Calculated properties

* ScCuTeO6 in P42nm: DFT (r2SCAN) unit cell volume 199.6 Å³, number of atoms in the cell 18, volume per atom 11.09 Å³
* AlAg in P213: r²SCAN+SOC volume of the unit cell 132.7 Å³, number of formula units Z 4, volume per atom 16.58 Å³
* MnNi4O8 in P1: r²SCAN+U unit cell volume 133.1 Å³, number of formula units Z 1
* Cd3MgSe2Te2 in Cmm2: DFT (PBEsol) volume of the unit cell 487.9 Å³, number of atoms in the cell 16